First-principles data

Calculations on triclinic Fe₅MgO₂₄V₆ [P1̄] (element: O, face: (2 1 2)) with r²SCAN+U yield a surface oxygen vacancy formation energy of -0.20 eV.